Computed values

formula	symmetry	case	lab value	method	calculated energy gap [eV]
pyrite-type PdSe₂	-	-	PdSe2 (Pbca): band gap = 0.4 eV (thermal gap)	DFT (LDA)	0.0
Rb₂H₂P₂O₆·2H₂O	P2₁/c	-	-	DFT-HSE06	6.7
Au₅Fe₃	P2/m	at the lattice parameters of Fe₃Ir₅	-	PBEsol+DMFT	0.0
AuGaO₂	R3̄m	at 5 GPa	-	DFT-HSE06	1.1
orthorhombic SSn	Pnma	(010)-plane biaxial strain: -1.2%	unstrained SSn (orthorhombic, Pnma): band gap = 1.08 eV (single crystal, 300 K, indirect, optical absorption)	LAK	1.3
As₄Hf₂Ni₃PdZr	Pm	-	-	DFT-r2SCAN	0.0
MnRu2Ga	R-3m	-0.75% biaxial strain in the (10-10) plane	-	HSE12s	0.0
SrLaSn	P63/mmc	-	-	DFT-r2SCAN	0.0
F₆MoZn	R3̄	-	-	DFT-HSE06	2.3
AgAu₃Ca₄Pb₈	I4̄2m	-	-	DFT-HSE06	0.0
O₈Pb₆Si	P31c	-	-	DFT-r2SCAN	3.0
chalcopyrite ZnSiAs2	I-42d	-	band gap = 1.7 eV (chalcopyrite, 298 K)	DFT-HSE06	1.8
C₄HF₃N₂O	P2₁/c	-	-	r2SCAN+rVV10	3.3
IrSeSn	P2₁/c	-	-	DFT-HSE06	0.9
Ba₃LaO₄	C2/m	(001)-plane biaxial strain: -4.5%	-	HISS	0.0
HgLi₈	I4/mmm	-	-	DFT-HSE06	0.0